Within r²SCAN, L21 MnFe₂P is found to have a net magnetisation per formula unit of 0.00 μ_B.

Within r²SCAN, Pt₂MnAl (I4/mmm, #139) is found to have a net magnetisation per formula unit of 4.4 μ_B.

YMoO4 (C2/c) was studied in OFR2 (remark: other calculations of this phase find no net moment), where its net magnetisation per formula unit equals 1.00 μ_B.

Within PW91, NiAg₃Cu₄ (Cm, #8) is found to have a net magnetisation per formula unit of 0.00 μ_B.